formula  symmetry  case  theory  remark  result
P6/mmm MgB2(10-11) on P4/mmm Sr2Nb5O9(001)  -  -  r²SCAN+rVV10  -  separation work 1.47 J/m²; shortest interatomic distance across the interface 1.56 angstrom; contact potential difference Φ(MgB2) − Φ(Sr2Nb5O9) 0.633 eV
Cr2Se3  P-31c  at 600 K  r2SCAN  -  ω at 50% κph accumulation 57 cm-1; ω at 90% κph accumulation 107 cm-1
trigonal SrAlGeH  P3m1  -  r2SCAN  -  density of states effective mass for electrons 1.6 m0; effective conduction band density of states (300 K) 5.3e+19 cm⁻³; energy difference between the first and second conduction bands 1.22 eV; mh* 0.59 m0; density of states effective mass of holes 0.93 m0; effective valence band density of states (300 K) 2.3e+19 cm⁻³
orthorhombic Ru2RhNiAl4  Pmm2  uniaxial [100] strain of -1%  HSE06  -  volume 13 Å3/atom
orthorhombic CClN  Pmmn  P = 4.5 GPa  LDA  -  effective mass of electrons 0.70 m0
cubic CaGdPt4  F-43m  -  r2SCAN  the magnetic order is undecided  site magnetic moment (max.) 7.08 μ_B; Js 0.75 T; abs((N_↑ − N_↓)/(N_↑ + N_↓)) at EF 17 %; E(lowest non-FM order) − E(FM) -1 meV per magnetic atom
trigonal KNiPuBr6  P-31c  -  r²SCAN+U  -  E_hull 44 meV/atom; ρ 4.39 g cm⁻³
rhombohedral Mn4Co3  R-3  -  PBEsol+DMFT at 600 K with a fixed double counting, paramagnetic  -  band gap of the paramagnetic state from DMFT 0.0 eV; highest DMFT-calculated instantaneous local moment along the quantization axis 3.49 μ_B; long-lived local magnetic moment (DMFT) 3.27 μ_B
amorphous Ge25As15Te60  -  -  r²SCAN+rVV10  a learned potential made the glass  isochoric specific heat capacity from harmonic phonons at 500 K 0.233 J/g·K; isochoric specific heat capacity from harmonic phonons at 600 K 0.233 J/g·K
amorphous La2Si2O7  -  point defect V_O, site-averaged, EF at the VBM, chemical potential referenced to molecular O2  HSE06  this method failed its lab check; a learned potential made the glass  ΔEf (charge state +2) -2.27 eV; ΔEf (charge state +1) 2.39 eV; ΔEf (charge state 0) 5.21 eV; ΔEf (charge state -1) 10.48 eV; ΔEf (charge state -2) 16.05 eV
cubic Ga3AlSb4  P-43m  point defect Pr_Ga, growth conditions most conducive to defect formation  r²SCAN+rVV10 with HSE06 band edges  -  energy of formation for net charge +1 with the electron chemical potential at the VBM 2.87 eV; energy of formation for net charge 0 with the electron chemical potential at the VBM 2.56 eV; energy of formation for net charge -1 with the electron chemical potential at the VBM 3.91 eV; energy of formation for net charge -2 with the electron chemical potential at the VBM 5.06 eV
La2Ni3RuGa4  P-4m2  -  r2SCAN  -  width of the photon-energy range with hyperbolic dispersion 0.00 eV; average interband ε₂ between 800 and 2500 nm 43
VGe2  I4/mmm  -  r2SCAN  -  K0 145 GPa
rhombohedral Ga2O3(0001)/ML WSe2 interface  -  -  r²SCAN+rVV10  an idealized interface; this method failed its lab check  ion-relaxed inverse interfacial capacitance Ci⁻¹ 2.5 m²/F; interface contribution to EOT (relaxed ions) 0.9 angstrom
monoclinic KAsSe2  Cc  structure from r2SCAN with the rVV10 vdW correction  G0W0 from PBE  -  calculated Eg (direct) 2.73 eV
antiperovskite Mn3AgN  Pm-3m  -  r2SCAN  -  Js 1.96 T; spin polarization at EF -19 %
gamma-Y2Si2O7  -  holes in the valence band  r²SCAN + SOC  -  maximum power factor divided by relaxation time at 300 K 11 ×10¹⁰ W/(m K² s); maximum power factor divided by relaxation time at 600 K 18 ×10¹⁰ W/(m K² s); maximum power factor divided by relaxation time at 900 K 19 ×10¹⁰ W/(m K² s)
tetragonal Be2GeSiN4  I-4  temperature: 300, bands: hse06, carriers: holes, doping: 19  strained cells' stresses (r²SCAN)  -  longitudinal (P-wave) modulus fed into AMSET 450 GPa
monoclinic La6Ni3Ag  P21/m  -  r2SCAN  -  heat of formation -0.2 eV per atom
tetragonal TaPt2Al5  I4/mmm  -  AM05  -  electronic density of states near the Fermi level (within about 0.2 eV) 0.308 states/eV per atom
CsPtF6  R-3m  (11-20) surface, 12.0 Å film  PBEsol  -  WF 7.8 eV
Fd-3m ZnGa2O4(100) on P4mm PbTiO3(210)  -  -  r²SCAN+rVV10  -  shortest interatomic distance across the interface 1.82 angstrom
trigonal Y3BiSe2  P-3m1  -  r2SCAN  -  calculated energy band gap 0.0 eV
CsZrF5  P4/mmm  -  r2SCAN  -  main component Vzz of the EFG tensor at Cs -5.32 ×10²¹ V/m²; Cs quadrupolar asymmetry parameter ηQ 0.00; magnitude of e²qQ/h at the Cs site 0.441 MHz; Cs NQR frequency ν_NQR (highest line) 0.094 MHz; main component Vzz of the EFG tensor at Zr 16.1 ×10²¹ V/m²; Zr quadrupolar asymmetry parameter ηQ 0.00